With r2SCAN meta-GGA, we obtain for ZnNi3Zr3 (space group Cmcm) a width of the energy range where the principal components of Re ε differ in sign of 0.00 eV and a mean ε2 over 800–2500 nm (interband only, no Drude term) of 49.